At the HSE06 with spin–orbit coupling level, holes in LaScO2S in P4mm shows a S (600 K, doping 1e+18 cm⁻³) of 648 uV/K, a S (600 K, doping 1e+19 cm⁻³) of 451 uV/K, a S (600 K, doping 1e+20 cm⁻³) of 264 uV/K and a S (600 K, doping 1e+21 cm⁻³) of 122 uV/K.